Calculated properties

When C16H15 (space group P-1) is calculated with rVV10, the cell volume (Z = 2) is 535.3 Å³.